Simulation summary

Formula  Space group  Case  Method  Remark  Result
AlCa<sub>2</sub>Si<sub>3</sub>  Imm2, orthorhombic  -  DFT-r2SCAN  -  width of hyperbolic range 0.08 eV; mean interband ε2 from 800 to 2500 nm 24
Ag<sub>2</sub>Pt<sub>9</sub>Cr  P4/mmm, tetragonal  magnetic ordering: ferromagnetic  DFT-PBEsol  -  volume 15.0 Å³/atom
AlZnAu<sub>6</sub>Mg<sub>2</sub>  P-1, triclinic  -  DFT-r2SCAN  -  plasma frequency 6.49 eV; rms Fermi velocity 10.2 ×10⁵ m/s; resistivity times mean free path 12.5 ×10⁻¹⁶ Ω m²; lowest plasma frequency 5.74 eV; highest plasma frequency 7.05 eV; resistivity times mean free path along best axis 11.0 ×10⁻¹⁶ Ω m²
InBe<sub>2</sub>CuSe<sub>4</sub>  I-4, tetragonal  Li on the Be site (Li<sub>Be</sub>)  the study of a defect (r²SCAN, against HSE06's band edges)  -  defect's formation energy in mid-gap, under the growth that favours it 0.21 eV
Al(110)/Mo<sub>2</sub>C(010), fit 2  -  -  r²SCAN+rVV10  -  work of separation 3.97 J/m²; shortest distance across 2.01 Å; contact potential -0.276 eV
CsPbIrH6  P3m1  on the lattice of RbPbIrH6  DFT-r2SCAN  -  lowest optical phonon at the zone centre (negative if imaginary) 49.38 cm⁻¹; mean electronic relative permittivity 4.949; long-wavelength refractive index (mean over directions) 2.225; birefringence (extraordinary less ordinary index) -0.440
Ni<sub>3</sub>B  Pnma, orthorhombic  -  DFT-r2SCAN  metallic, and in good metals electrons carry most of the heat  electronic thermal conductivity by Wiedemann Franz at 300 K 43 W/(m K); bulk over shear modulus 2.80; longitudinal sound speed 6.61 km/s; transverse sound speed 3.25 km/s; mean sound speed 3.65 km/s; Debye temperature 519 K; minimum lattice thermal conductivity 1.7 W/(m K)
RhLi  P-6m2, hexagonal  -  DFT-r2SCAN  -  lowest optical phonon at the zone centre (negative if imaginary) 178.0 cm⁻¹; resistivity from phonons at 300 K (in the basal plane) 6.312 μΩ cm; resistivity from phonons at 300 K (along c) 755.2 μΩ cm; electron-phonon coupling constant λ 0.339; electrons' mean free path at 300 K 10.85 nm
Cu<sub>2</sub>CaF<sub>8</sub>  I422, tetragonal  electrons in the conduction band  HSE06 + SOC  -  Seebeck coefficient at 600 K (doping 1e+18 per cm³) -800 μV/K; Seebeck coefficient at 600 K (doping 1e+19 per cm³) -602 μV/K; Seebeck coefficient at 600 K (doping 1e+20 per cm³) -404 μV/K; Seebeck coefficient at 600 K (doping 1e+21 per cm³) -209 μV/K
GaYBr<sub>6</sub>  Fm-3m, cubic  -  DFT-PBEsol  doubtful  hole mass (harmonic mean over directions) 1.155 m_e
Ni2IrSb  P4/mmm  -  DFT-r2SCAN  -  absorption of a small sphere in water (400 to 700 nm) 12 μm²/μm³; absorption of a small sphere in water (700 to 1350 nm) 3.1 μm²/μm³
ZrS<sub>2</sub>  P6<sub>3</sub>mc, hexagonal  -1.5% (0001) biaxial strain  RS-DDH  -  computed smallest direct gap 2.357 eV
PaY<sub>2</sub>NaS<sub>6</sub>  R3, rhombohedral  -  r²SCAN + SOC  -  valence spin splitting 67 meV; conduction spin splitting 34 meV; conduction spin splitting coefficient α 0.11 eV Å
Au<sub>4</sub>Ag  Immm, orthorhombic  -  DFT-r2SCAN  -  formation energy -0.04 eV/atom
NiMnF6  R-3  at 600 K  r²SCAN+U  -  frequency below which heat is carried in 100 nm grains (50%) 78 cm-1; frequency below which heat is carried in 100 nm grains (90%) 211 cm-1
Ga<sub>3</sub>CoY<sub>4</sub>  Pmm2, orthorhombic  -  r²SCAN + SOC  -  spin magnetisation 0.06 T
BePtF6  R-3  -  DFT-r2SCAN  -  electron density of states mass 19 m_e; effective density of conduction states at 300 K 2.1e+21 per cm³; distance to the next conduction band 0.03 eV; hole mass 3.6 m_e; hole density of states mass 7.9 m_e; effective density of valence states at 300 K 5.5e+20 per cm³
MoV<sub>2</sub>S<sub>5</sub>Te  P3m1, trigonal  -  SOGGA  -  net magnetic moment 0.16 μB/atom
Pb<sub>3</sub>O<sub>4</sub>  Pbam, orthorhombic  -  r²SCAN + SOC  -  undoped conductivity over relaxation time (a, 600 K) 1.4e-05 ×10¹⁸ per Ω m s; undoped conductivity over relaxation time (a, 900 K) 0.0018 ×10¹⁸ per Ω m s; undoped conductivity over relaxation time (b, 600 K) 1.2e-05 ×10¹⁸ per Ω m s; undoped conductivity over relaxation time (b, 900 K) 0.0014 ×10¹⁸ per Ω m s; undoped conductivity over relaxation time (c, 600 K) 1.5e-05 ×10¹⁸ per Ω m s; undoped conductivity over relaxation time (c, 900 K) 0.0019 ×10¹⁸ per Ω m s
C54 TiGe2  Fddd  -1.5% uniaxial strain along [001]  DFT-r2SCAN  -  density of states within about 0.2 eV of the Fermi level 0.319 states/eV per atom; energy relative to the unstrained cell 3.371 meV/atom; uniaxial stress, positive in tension -4.840 GPa
Ba3Ca2Si2N6  C2/c  Cr on Ca's site  r²SCAN with HSE06 band edges  further charges may be stable  emission width at 300 K (electron capture at charge +2) 0.58 eV
CuEr2Ge4O12  P-1  -  r²SCAN+U  -  electrons per atom (filled shells, Er 5d) 1.1; band centre from the valence band top (filled shells, Er 5d) -2.85 eV; electrons per atom (filled shells, Cu 3d) 9.2; band centre from the valence band top (filled shells, Cu 3d) -3.01 eV; electrons per atom (filled shells, Ge 4s) 0.5; band centre from the valence band top (filled shells, Ge 4s) -7.39 eV
lizardite-1T (Mg<sub>3</sub>Si<sub>2</sub>O<sub>9</sub>H<sub>4</sub>)  -  positive charge carriers (holes)  HSE06 + SOC  -  Seebeck coefficient at 900 K (doping 1e+18 per cm³) 842 μV/K; Seebeck coefficient at 900 K (doping 1e+19 per cm³) 644 μV/K; Seebeck coefficient at 900 K (doping 1e+20 per cm³) 445 μV/K; Seebeck coefficient at 900 K (doping 1e+21 per cm³) 246 μV/K
BiInPd<sub>2</sub>Ti<sub>2</sub>  I-42d, tetragonal  -  DFT-PBEsol  -  elastic Debye temperature 272.5 K